Simulation summary

ZrTe5 (space group Cmcm), sheet, 2 layers
functional: PBE+D3(BJ)
remark: doubtful
cleavage energy: 0.38 J/m²

CuPt (space group P6̄m2)
functional: PET-OMAD-S (machine-learned potential)
volume: 13.4 Å³ per atom